r2SCAN+rVV10 gives Rb3VTe2Se2 [Fmm2] a field gradient Vzz (Se) of -3.22 ×10²¹ V/m² and a field gradient's asymmetry (Se) of 0.24.